First-principles data

At the PBE+rVV10L level, WSSe (P-3m1) shows a cell volume V of 117.5 Å³ and a number of formula units Z of 2. At the r2SCAN+rVV10 level, CsAs4O6Br (P6/mmm) shows a cell volume V (Z = 1) of 227.8 Å³ and a volume per atom of 18.98 Å³. According to r2SCAN, chalcopyrite CuAlS₂ has a cell volume V (Z = 4) of 295.6 Å³. According to rVV10, ordered SnS₀.₅Se₀.₅ (Pmc2₁) has a cell volume V (8 atoms) of 219.6 Å³. According to HSE06, δ-AlO(OH) (Pmn2₁) has a cell volume V of 56.40 Å³ and a number of formula units Z of 2. At the r2SCAN level, RbHfTiN₃ (Cmcm) shows a cell volume V (Z = 4) of 344.2 Å³. According to LDA, ZnRh2NiC (P4/mmm) has a cell volume V of 57.90 Å³ and a number of formula units Z of 1. According to r2SCAN, Fe₆IrPd₄Pt (P4/mmm) has a cell volume V of 165.0 Å³ and a number of atoms in the cell of 12. According to Stillinger-Weber (force field), wurtzite CdTe (P6₃mc) has a cell volume V of 135.9 Å³ and a number of formula units Z of 2. According to r2SCAN+rVV10, LiPbF₃ (P6₃) has a cell volume V (10 atoms) of 122.2 Å³. At the BEEF-vdW level, VRhAuZn (I-4m2) shows a cell volume V (8 atoms) of 120.4 Å³. According to r2SCAN, Sr₃Ni₂In₃ (C2/m) has a cell volume V of 434.7 Å³ and a number of formula units Z of 2. At the r2SCAN level, SrBe₅N₄ (I-4) shows a cell volume V of 161.4 Å³, a number of formula units Z of 2 and a volume per atom of 8.070 Å³. At the r2SCAN+rVV10 level, RbPbF3 (R3c) shows a cell volume V (hexagonal axes, Z = 6) of 596.1 Å³. At the r2SCAN+rVV10 level, Ba5SeS4 (Immm) shows a cell volume V of 666.4 Å³, a number of atoms in the cell of 20 and a volume per atom of 33.32 Å³. At the PET-MAD-S 1.6 (machine-learned potential) level, Ga₄PAs₃ (Cm) shows a cell volume V of 354.4 Å³ and a number of formula units Z of 2.